r2SCAN+rVV10 run on silicon monosulfide (Cmc21) finished: calculated nonpolar reference bandgap = 0.18 eV
r2SCAN+rVV10 run on GaSe2 (Pm) finished: calculated nonpolar reference bandgap = 0.84 eV